{"formula": "Cu4MgTi", "sg": "P4/mmm, no. 123", "xc": "r2SCAN", "bulk resistivity times mean free path along the axis where the product is largest [×10⁻¹⁶ Ω m²]": 36.6}
{"formula": "CrRu4Sc3", "sg": "P4/mmm, no. 123", "xc": "r2SCAN", "bulk resistivity times mean free path along the axis where the product is largest [×10⁻¹⁶ Ω m²]": 18.4}
{"formula": "Ni17Y2", "sg": "R-3m, no. 166", "xc": "r2SCAN", "bulk resistivity times mean free path along the axis where the product is largest [×10⁻¹⁶ Ω m²]": 14.9, "spin polarization of the current [%]": 51}
{"formula": "Nb2O6SrTi2", "sg": "P4/mmm, no. 123", "xc": "r²SCAN+U", "bulk resistivity times mean free path along the axis where the product is largest [×10⁻¹⁶ Ω m²]": 142}
{"formula": "AgSSe", "sg": "P2/m, no. 10", "xc": "r2SCAN", "bulk resistivity times mean free path along the axis where the product is largest [×10⁻¹⁶ Ω m²]": 18.2}
{"formula": "Cu2Zr", "sg": "I4/mmm, no. 139", "xc": "r2SCAN", "bulk resistivity times mean free path along the axis where the product is largest [×10⁻¹⁶ Ω m²]": 67.2}
{"formula": "MgSn", "sg": "Amm2", "xc": "r2SCAN", "bulk resistivity times mean free path along the axis where the product is largest [×10⁻¹⁶ Ω m²]": 11.8}
{"formula": "Au2C3N3Ti8", "sg": "P-3m1, no. 164", "xc": "r2SCAN", "bulk resistivity times mean free path along the axis where the product is largest [×10⁻¹⁶ Ω m²]": 80.2}